Calculated properties

| Crystal | Symmetry | Theory | d(log moment)/d(log volume) |
|---|---|---|---|
| Ir2TiSr6O12 | No. 12 | DFT-r2SCAN | 0.12 |